BEEF-vdW predicts that Cr3GaC in Cmcm has an electronic DOS in a window of about ±0.2 eV centered on the Fermi energy of 1.048 states/eV per atom and a largest local magnetic moment (spin contribution) of 0.000 Bohr magnetons.